r2SCAN predicts that SnNi2Dy2 [P4/mbm] has a resistivity–mean free path product along the worst axis of 20.3 ×10⁻¹⁶ Ω m².
r2SCAN0 predicts that α-Cd3P2 [P42/nmc] (on the r2SCAN structure) has a theoretical Eg^dir of 1.52 eV. As measured, it has a band gap of 0.5 eV (tetragonal, approximate value).